r2SCAN run on Fr₂CaH₄ in I4/mmm finished: rms vibrational amplitude of francium along a single axis at T = 0 K = 0.044 Å, rms vibrational amplitude of calcium along a single axis at T = 0 K = 0.056 Å, rms vibrational amplitude of hydrogen along a single axis at T = 0 K = 0.169 Å
r2SCAN run on Mg2GaPN4 in Pmn21 finished: rms vibrational amplitude of magnesium along a single axis at T = 0 K = 0.048 Å, rms vibrational amplitude of gallium along a single axis at T = 0 K = 0.036 Å, rms vibrational amplitude of phosphorus along a single axis at T = 0 K = 0.037 Å, rms vibrational amplitude of nitrogen along a single axis at T = 0 K = 0.050 Å
r2SCAN run on Bi₂Nb₃S₆ in P6₃/mcm finished: rms vibrational amplitude of bismuth along a single axis at T = 0 K = 0.038 Å, rms vibrational amplitude of niobium along a single axis at T = 0 K = 0.034 Å, rms vibrational amplitude of sulfur along a single axis at T = 0 K = 0.046 Å
r2SCAN run on TeO₃ in Pnna finished: rms vibrational amplitude of tellurium along a single axis at T = 0 K = 0.030 Å, rms vibrational amplitude of oxygen along a single axis at T = 0 K = 0.055 Å
r2SCAN run on Eu5Ru2O12 in C2/m finished: rms vibrational amplitude of europium along a single axis at T = 0 K = 0.031 Å, rms vibrational amplitude of ruthenium along a single axis at T = 0 K = 0.031 Å, rms vibrational amplitude of oxygen along a single axis at T = 0 K = 0.056 Å
r2SCAN run on BaTa₂O₆ in P-31m finished: rms vibrational amplitude of barium along a single axis at T = 0 K = 0.042 Å, rms vibrational amplitude of tantalum along a single axis at T = 0 K = 0.032 Å, rms vibrational amplitude of oxygen along a single axis at T = 0 K = 0.058 Å
r2SCAN run on YAlIrO₆ in P-31c finished: rms vibrational amplitude of yttrium along a single axis at T = 0 K = 0.037 Å, rms vibrational amplitude of aluminum along a single axis at T = 0 K = 0.044 Å, rms vibrational amplitude of iridium along a single axis at T = 0 K = 0.026 Å, rms vibrational amplitude of oxygen along a single axis at T = 0 K = 0.053 Å
r2SCAN run on BeIn₂S₄ in I-42m finished: rms vibrational amplitude of beryllium along a single axis at T = 0 K = 0.070 Å, rms vibrational amplitude of indium along a single axis at T = 0 K = 0.041 Å, rms vibrational amplitude of sulfur along a single axis at T = 0 K = 0.053 Å
r2SCAN run on MgPdF₆ in R-3 finished: rms vibrational amplitude of magnesium along a single axis at T = 0 K = 0.052 Å, rms vibrational amplitude of palladium along a single axis at T = 0 K = 0.033 Å, rms vibrational amplitude of fluorine along a single axis at T = 0 K = 0.062 Å
r²SCAN+U run on ZnMnF₆ in P-31c finished: rms vibrational amplitude of zinc along a single axis at T = 0 K = 0.043 Å, rms vibrational amplitude of manganese along a single axis at T = 0 K = 0.037 Å, rms vibrational amplitude of fluorine along a single axis at T = 0 K = 0.061 Å
r²SCAN+U run on Sr₃CaMn₂O₈ in P4mm finished: rms vibrational amplitude of strontium along a single axis at T = 0 K = 0.037 Å, rms vibrational amplitude of calcium along a single axis at T = 0 K = 0.051 Å, rms vibrational amplitude of manganese along a single axis at T = 0 K = 0.034 Å, rms vibrational amplitude of oxygen along a single axis at T = 0 K = 0.058 Å
r2SCAN run on CaLaNS in R3m finished: rms vibrational amplitude of calcium along a single axis at T = 0 K = 0.052 Å, rms vibrational amplitude of lanthanum along a single axis at T = 0 K = 0.034 Å, rms vibrational amplitude of nitrogen along a single axis at T = 0 K = 0.065 Å, rms vibrational amplitude of sulfur along a single axis at T = 0 K = 0.051 Å
r²SCAN+U run on MnCrAsO₆ in P4₂nm finished: rms vibrational amplitude of manganese along a single axis at T = 0 K = 0.033 Å, rms vibrational amplitude of chromium along a single axis at T = 0 K = 0.034 Å, rms vibrational amplitude of arsenic along a single axis at T = 0 K = 0.031 Å, rms vibrational amplitude of oxygen along a single axis at T = 0 K = 0.050 Å
r²SCAN+U run on Ca₂MoF₈ in C2/m finished: rms vibrational amplitude of calcium along a single axis at T = 0 K = 0.049 Å, rms vibrational amplitude of molybdenum along a single axis at T = 0 K = 0.035 Å, rms vibrational amplitude of fluorine along a single axis at T = 0 K = 0.063 Å
r2SCAN run on LaCuW₂O₈ in P-1 finished: rms vibrational amplitude of lanthanum along a single axis at T = 0 K = 0.034 Å, rms vibrational amplitude of copper along a single axis at T = 0 K = 0.052 Å, rms vibrational amplitude of tungsten along a single axis at T = 0 K = 0.029 Å, rms vibrational amplitude of oxygen along a single axis at T = 0 K = 0.059 Å
r2SCAN run on SrFe₂As₂ in I4/mmm finished: rms vibrational amplitude of strontium along a single axis at T = 0 K = 0.047 Å, rms vibrational amplitude of iron along a single axis at T = 0 K = 0.045 Å, rms vibrational amplitude of arsenic along a single axis at T = 0 K = 0.042 Å